Computed values

tetragonal Sc₅CoRh₄ (P4/mmm, tetragonal)
functional: r²SCAN
ΔE_hull: 0.0 meV per atom
crystal binding energy relative to isolated atoms: 5.58 eV/atom
electronic density of states at the Fermi level N(EF): 0.26 per eV per atom
bare electronic specific heat coefficient γ: 6.1 mJ/(mol K²)
density: 7.07 g/cm^3

orthorhombic GaAl₅P₆ (Pmm2, orthorhombic)
functional: PET-OMAD-S (machine-learned potential)
lowest q = 0 optical phonon frequency ν_opt (minus sign if imaginary): 78.14 cm⁻¹
directionally averaged linear coefficient of thermal expansion (CTE) at room temperature: 2.775 ×10⁻⁶ K⁻¹
heat-capacity-weighted average of the mode Grüneisen parameters at room temperature: 0.402
heat capacity at constant pressure (300 K): 251.3 J/(mol K)
298.15 K entropy: 274.1 J/(mol K)